Calculated properties

CoNi2Pt (I-4m2, tetragonal), neutral Ni-on-Pt antisite defect, 32-atom cell / DFT (r2SCAN) / mean outward NN displacement Δr around the defect -0.050 Å / greatest distance moved by any host atom 0.059 Å